Simulation summary

Os$_{2}$Ba$_{6}$ON$_{6}$ in R$\bar{3}$ by r2SCAN meta-GGA -> mean on-site interatomic force constant (IFC) for Ba 74 N/m, mean on-site interatomic force constant (IFC) for Os 404 N/m, mean on-site interatomic force constant (IFC) for O 62 N/m, mean on-site interatomic force constant (IFC) for N 159 N/m